Calculated properties

With r2SCAN+rVV10 with HSE06 band edges, we obtain for gallium arsenide (110) on top of beryllium telluride (110) (remark: this method missed its lab check) a conduction band lineup (film measured from the substrate) of -0.73 eV.
With r2SCAN+U+rVV10 shifted to the HSE06 gap, we obtain for Tl$_{2}$MnSnCl$_{6}$ in R-3 a long-wavelength refractive index of 2.06, an electronic contribution to the dielectric constant of 4.24, a real part of the complex refractive index at 589 nm of 2.14, a zero-frequency electronic birefringence Δn(0) of 0.052, an optical birefringence at 589 nm of 0.055 and a reciprocal dispersive power of 17.
With hybrid DFT (HSE06), we obtain for C on O's site in parawollastonite (CaSiO3) in P21/c (site 4e at 0.27 0.12 0.39) an E(4+/3+) - E$_{VBM}$ of 1.30 eV, an E$_{CBM}$ - E(4+/3+) of 5.41 eV, an E(+/0) - E$_{VBM}$ of 2.85 eV, an E$_{CBM}$ - E(+/0) of 3.86 eV, an E(0/-) - E$_{VBM}$ of 3.89 eV and an E$_{CBM}$ - E(0/-) of 2.81 eV.
With r2SCAN + SOC, we obtain for ScAlCO in R-3m (remark: The undoped crystal's own electrons and holes change the coefficient by 10 μV/K or more up to 10¹⁸ per cm³ at 600 K and up to 10¹⁹ at 900 K, and the second set's often at heavier doping and lower temperature too. Those values hang on the gap, and on giving electrons and holes the same relaxation time. r2SCAN usually makes a gap too narrow. HSE06 gives these bands a gap of 1.18 eV) an intrinsic electrical conductivity in the a direction divided by the relaxation time at 300 K of 4.6e-05 ×10¹⁸ per Ω m s, an intrinsic electrical conductivity in the a direction divided by the relaxation time at 600 K of 0.049 ×10¹⁸ per Ω m s, an intrinsic electrical conductivity in the a direction divided by the relaxation time at 900 K of 0.60 ×10¹⁸ per Ω m s, a ratio of c-axis electrical conductivity to relaxation time at 300 K without doping of 6e-06 ×10¹⁸ per Ω m s, a ratio of c-axis electrical conductivity to relaxation time at 600 K without doping of 0.0050 ×10¹⁸ per Ω m s and a ratio of c-axis electrical conductivity to relaxation time at 900 K without doping of 0.052 ×10¹⁸ per Ω m s.
With DFT (r2SCAN), we obtain for Ni2Pt in P-1 a free-carrier plasma frequency of 5.17 eV, an RMS Fermi velocity of 3.28 ×10⁵ m/s, a ρ·λ of 7.66 ×10⁻¹⁶ Ω m², a ħω_p,min of 4.98 eV, a largest principal plasma frequency of 5.38 eV and a resistivity × MFP along the best axis of 7.32 ×10⁻¹⁶ Ω m².
With r2SCAN+D3(BJ), we obtain for In$_{2}$Ga$_{2}$Te$_{3}$Se$_{3}$ in Cm a theoretical density of 5.699 g/cm^3, an average distance from each atom to its closest neighbor of 2.571 Å, a cell length a of 21.00 Å, a unit-cell parameter b of 4.064 Å, a unit cell dimension c of 6.791 Å and a lattice parameter β (conventional cell) of 96.10 °.
With DFT (r2SCAN), we obtain for Pt$_{8}$In in I4/mmm a C11 of 350 GPa, a C12 of 179 GPa, a C13 of 217 GPa, a C33 of 312 GPa, a C44 of 82.7 GPa and a C66 of 47.1 GPa.
Calculations on In$_{3}$PAsSb in Cm with DFT (PBEsol) yield a lowest optical phonon frequency at Γ (imaginary shown as negative) of 29.02 cm⁻¹.
Calculations on W2N in P63/mmc with DFT (r2SCAN) yield an intraband plasma frequency Ω$_{p}$ of 5.6 eV, an rms electron speed at E$_{F}$ of 0.52 ×10⁶ m/s, a ħω_ln of 20 meV, an Allen–Dynes root-mean-square phonon frequency ω$_{2}$ of 29 meV, an Eliashberg function moment 2∫ω α²F(ω) dω of 500 meV² and a phonon energy at which the cumulative electron-phonon coupling λ(ω) reaches half its total of 19 meV.
With r2SCAN+rVV10, we obtain for Ca$_{4}$BiNTe in Cmcm an electron band mass of 0.33 m₀.
With r2SCAN+rVV10, we obtain for LaAsSe in Cmce a mean La Bader volume of 20.9 Å^3, a mean As Bader volume of 25.6 Å^3 and a mean Se Bader volume of 29.8 Å^3.
With DFT (r2SCAN), we obtain for RbOs$_{3}$O$_{9}$ in P6/mmm an average volume per atom of 13.2 Å3/atom.